DFT results

When GaSeCl [Pmmn] is calculated with MACE-MPA-0+D3(BJ) (machine-learned potential), the cell volume (6 atoms) is 134.3 Å³.
We ran PBE+D3(BJ) on AuGaBr4 [C2/m] and found that its cell volume V is 344.3 Å³ and its number of formula units Z is 2.
We ran DFT (r2SCAN) on TlVS2O8 [C2/m] and found that its volume of the conventional unit cell is 347.0 Å³ and its number of atoms in the cell is 24.
We ran DFT (r2SCAN) on SSbSc [P4/nmm, No. 129] and found that its volume of the unit cell is 136.2 Å³, its number of atoms in the cell is 6 and its volume per atom is 22.71 Å³.
We ran DFT (r2SCAN) on CuGa2Ni2RuTa2 [C222, No. 21] and found that its cell volume (Z = 2) is 219.3 Å³.
When wurtzite BP is calculated with PET-OMAD-S (machine-learned potential), the cell volume V is 46.23 Å³ and the number of atoms in the cell is 4.
When AcCdInO4 [Pnma, No. 62] is calculated with DFT (r2SCAN), the volume of the conventional unit cell is 480.8 Å³ and the number of atoms in the cell is 28.
When inverse spinel CoFe2O4 [Imma, No. 74] is calculated with r²SCAN+U, the unit cell volume is 296.2 Å³, the number of atoms in the cell is 28 and the volume per atom is 10.58 Å³.